PET-MAD-S 1.6 (machine-learned potential) gives Li3YAs2 [P-3m1] a volume of 17 Å³ per atom. DFT (PBEsol) gives Ti₂FePdSb₂ [I4̄2d] (at 2.5 GPa) a volume of 18 Å³ per atom.